r²SCAN+rVV10 gives CsLaBeSe₃ [Cmcm, No. 63] a conventional cell volume (24 atoms) of 752.4 Å³.
PBEsol gives SrSbAsO6 [P312] a conventional cell volume (9 atoms) of 122.1 Å³ and a volume per atom of 13.57 Å³.
MACE-MPA-0+D3(BJ) (machine-learned potential) gives O-form P₂O₅ a conventional cell volume (56 atoms) of 711.2 Å³.
PBEsol gives CaLaHg4 [P6/mmm] a conventional cell volume (Z = 1) of 150.1 Å³.